[HSE06] tetragonal aluminum sulfide (I41md, #109): unit cell volume = 481.4 Å³, number of atoms in the cell = 20